1. rubidium auride (space group Pm3̄m): r2SCAN+rVV10 calculated EP at the smallest direct gap 13.47 eV, calculated energy of the absorption threshold above the fundamental gap 1.39 eV
2. Cs₂PdI₅ (space group P4/mmm): HSE06 calculated minimum direct energy gap 0.87 eV